First-principles data

Q: What does DFT-PBEsol give for orthorhombic CoCuZnAl in Cmm2 (remark: doubtful: it relaxed to a cell whose proportions differ from the given one's by over 8%)?
A: The cell volume V (Z = 2) is 95.34 Å³ and the volume per atom is 11.92 Å³.

Q: What does DFT-r2SCAN give for orthorhombic NiGeSe in Pca2_1?
A: The unit cell volume is 195.0 Å³ and the number of atoms in the cell is 12.

Task: estimate the r2SCAN+rVV10 result for orthorhombic MgHgSb4 in F222.
Answer: conventional cell volume 747.4 Å³ and number of formula units Z 4

Q: What does DFT-r2SCAN give for cubic Hf2CN in Fd-3m?
A: The unit cell volume is 771.8 Å³ and the number of formula units Z is 16.

Q: What does rev-vdW-DF2 give for orthorhombic Cd2SnCuS4 in Imm2?
A: The unit cell volume (Z = 2) is 341.4 Å³.

Q: What does DFT-PBEsol give for monoclinic CuInW2O8 in C2/c?
A: The volume of the unit cell is 552.7 Å³ and the number of atoms in the cell is 48.

Q: What does DFT-r2SCAN give for hexagonal MnN in P6_3/mmc?
A: The volume of the unit cell (Z = 2) is 36.92 Å³.

Q: What does DFT-r2SCAN give for monoclinic Ti3Ni2Rh2 in C2/m?
A: The conventional cell volume is 191.1 Å³ and the number of atoms in the cell is 14.

Task: estimate the DFT-r2SCAN result for tetragonal LaCoRuGa2 in I-4m2.
Answer: cell volume V (Z = 2) 181.6 Å³

Task: estimate the SevenNet-l3i5 (machine-learned potential) result for rhombohedral BiAlO3 in R3c.
Answer: volume of the conventional unit cell (hexagonal axes) 340.4 Å³ and number of atoms in the cell 30

Q: What does DFT-PBE give for hexagonal PtAu in P-6m2?
A: The unit cell volume (2 atoms) is 33.70 Å³.

Task: estimate the DFT-PBE result for tetragonal ScNbO4 in P-4m2.
Answer: unit cell volume 65.00 Å³, number of formula units Z 1 and volume per atom 10.83 Å³

Q: What does r2SCAN+SOC give for trigonal SrMgAu2In2 in P-3m1?
A: The unit cell volume is 144.6 Å³ and the number of formula units Z is 1.

Q: What does DFT-r2SCAN give for hexagonal ScHTe in P-6m2?
A: The unit cell volume is 50.10 Å³, the number of atoms in the cell is 3 and the volume per atom is 16.70 Å³.

Task: estimate the vdW-DF3-opt2 result for orthorhombic BaBr2.
Answer: unit cell volume 398.6 Å³, number of formula units Z 4 and volume per atom 33.22 Å³

Task: estimate the r2SCAN+D4 result for Bi2S3 in R-3m.
Answer: unit cell volume (hexagonal axes, 15 atoms) 395.7 Å³

Task: estimate the DFT-r2SCAN result for orthorhombic K2SiAs2 in Ibam.
Answer: unit cell volume 593.2 Å³ and number of atoms in the cell 20

Q: What does r2SCAN+rVV10 give for orthorhombic KGaTe2 in Fdd2?
A: The unit cell volume (Z = 8) is 1135 Å³ and the volume per atom is 35.46 Å³.

Task: estimate the r2SCAN+rVV10 result for RaCdSiTe4 in Ama2.
Answer: conventional cell volume 1042 Å³ and number of atoms in the cell 28

Q: What does DFT-r2SCAN give for monoclinic Ta2CoMo6 in C2/m?
A: The unit cell volume is 282.9 Å³, the number of formula units Z is 2 and the volume per atom is 15.72 Å³.

Task: estimate the r2SCAN+U result for FeInO3 in Pnma.
Answer: unit cell volume 217.0 Å³ and number of formula units Z 4

Q: What does DFT-r2SCAN give for tetragonal SrIrO4 in I4_1/a?
A: The volume of the unit cell is 358.1 Å³, the number of atoms in the cell is 24 and the volume per atom is 14.92 Å³.

Task: estimate the DFT-PBEsol result for monoclinic Sr3Ca3CoCu2Al3 in Cm.
Answer: conventional cell volume 711.8 Å³, number of atoms in the cell 24 and volume per atom 29.66 Å³

Q: What does DFT-PBEsol give for monoclinic ordered TaPbSe1.5S0.5 in Cm?
A: The volume of the unit cell is 738.4 Å³, the number of atoms in the cell is 32 and the volume per atom is 23.07 Å³.